DFT results

At the LDA level, Ba<sub>2</sub>CdBiAs (Cmc2<sub>1</sub>, No. 36) shows an E<sub>mix</sub> (ref. Ba<sub>2</sub>CdBi<sub>2</sub> and Ba<sub>2</sub>CdAs<sub>2</sub>, both Cmc21) of -4.768 meV per atom.